formula & space group & functional & remark & magnetic moment [μB/formula unit] \\
\hline
Na2Sn4O9 & P-3c1 & r2SCAN & - & 0.00 \\
SnCdCuO$_{4}$ & Imma & r2SCAN & - & 0.00 \\
LaNiSi2 & Cmcm & r2SCAN & - & 0.00 \\
TaFeSr$_{2}$O$_{6}$ & Fm$\bar{3}$m & r2SCAN & other calculations of this phase find no net moment & 5.0 \\